Simulation summary

r2SCAN+U gives K2NiF4-type K2CoF4 [#139] an energy difference ΔE = E(AFM) − E(FM) with both states in the same structure of -36.3 meV per magnetic atom, a Δ(E_↑↓ − E_↑↑) per 1% increase in cell volume of 1.07 meV per magnetic atom, a ratio of local moment magnitudes in the ferromagnetic state to those in the antiferromagnetic state of 1.01 and a volume expansion with ferromagnetically aligned spins relative to antiferromagnetically aligned spins of 0.30 %.
r2SCAN+rVV10 gives CdCl2-type NiI2 [R-3m] an energy difference ΔE = E(AFM) − E(FM) with both states in the same structure of -11.9 meV per magnetic atom, a Δ(E_↑↓ − E_↑↑) per 1% increase in cell volume of 1.23 meV per magnetic atom, a ratio of local moment magnitudes in the ferromagnetic state to those in the antiferromagnetic state of 1.01, a volume expansion with ferromagnetically aligned spins relative to antiferromagnetically aligned spins of 0.96 %, a relative reduction in E_FM − E_AFM at ΔV/V = +1% of 10.4 % and an energy of the ferromagnetic state relative to the antiferromagnetic state at the same geometry of 12 meV per magnetic atom.
r2SCAN+rVV10 predicts that NaCrON [#24] has an energy difference ΔE = E(AFM) − E(FM) with both states in the same structure of 11.9 meV per magnetic atom, a Δ(E_↑↓ − E_↑↑) per 1% increase in cell volume of -0.50 meV per magnetic atom, a volume expansion with ferromagnetically aligned spins relative to antiferromagnetically aligned spins of -0.19 % and a ratio of local moment magnitudes in the ferromagnetic state to those in the antiferromagnetic state of 1.04.
r2SCAN+U predicts that TiVF6 [#148] has an energy difference ΔE = E(AFM) − E(FM) with both states in the same structure of 9.1 meV per magnetic atom, a Δ(E_↑↓ − E_↑↑) per 1% increase in cell volume of -0.74 meV per magnetic atom and a ratio of local moment magnitudes in the ferromagnetic state to those in the antiferromagnetic state of 1.05.
r2SCAN+U predicts that K2NiMnCl6 [#14] has an energy difference ΔE = E(AFM) − E(FM) with both states in the same structure of -78.4 meV per magnetic atom, a Δ(E_↑↓ − E_↑↑) per 1% increase in cell volume of 2.16 meV per magnetic atom, a volume expansion with ferromagnetically aligned spins relative to antiferromagnetically aligned spins of 0.73 % and a ratio of local moment magnitudes in the ferromagnetic state to those in the antiferromagnetic state of 1.02.
DFT (r2SCAN) gives MnFeBe4 [#216] an energy difference ΔE = E(AFM) − E(FM) with both states in the same structure of 69.3 meV per magnetic atom, a Δ(E_↑↓ − E_↑↑) per 1% increase in cell volume of -1.85 meV per magnetic atom, a volume expansion with ferromagnetically aligned spins relative to antiferromagnetically aligned spins of -0.85 % and a ratio of local moment magnitudes in the ferromagnetic state to those in the antiferromagnetic state of 0.95.